Calculated properties

Task: estimate the r²SCAN+rVV10 with HSE06 band edges result for a missing hydrogen atom in monoclinic C6H6AgNO3S in P21/c, no. 14 (position 4e, fractional coordinates 0.13, -0.01, 0.61, with the crystal's decomposition phases as atomic reservoirs) (remark: further charges may be stable).
Answer: formation energy E_f of the defect with charge 0 for a Fermi level at the top of the valence band 1.07 eV and formation energy E_f of the defect with charge -1 for a Fermi level at the top of the valence band 3.46 eV

Q: What does r²SCAN with HSE06 band edges give for Er on Zn's site in ZnCN2 in I-42d (in equilibrium with the phases into which the crystal would decompose)?
A: The formation energy E_f of the defect with charge +1 for a Fermi level at the top of the valence band is -1.07 eV, the formation energy E_f of the defect with charge 0 for a Fermi level at the top of the valence band is 2.67 eV and the formation energy E_f of the defect with charge -1 for a Fermi level at the top of the valence band is 6.01 eV.